sodium molybdate (Fd3̄m), temperature: 300, mass of: Na, mass: 107.9 by Boltzmann equation in PET-MAD, on a structure that the potential relaxed and DFT didn't, with Na's mass set to 107.9 -> wave-like tunneling fraction of κL at room temperature from the Boltzmann transport equation with a machine learning potential and one element's atomic mass altered 8.60 %, MLP-BTE ratio of four-phonon to total scattering for heat-conducting modes at room temperature, with the mass of one atomic species altered 18.8 %, mean free path Λ50 at which the normalized cumulative κ_lat reaches 0.5 (BTE with an ML potential, one element's mass modified, T = 300 K) 13.5 nm, a-axis phonon thermal conductivity κph at room temperature (Boltzmann transport, machine-learned force field, one element's mass artificially changed) 2.51 W m-1 K-1, b-axis lattice thermal conductivity κ_lat at room temperature with mass substitution on one element (machine-learned interatomic potential, phonon BTE) 2.51 W m-1 K-1, phonon thermal conductivity in the c direction at room temperature from the Boltzmann transport equation using a machine-learned interatomic potential, with one element's mass altered 2.51 W m-1 K-1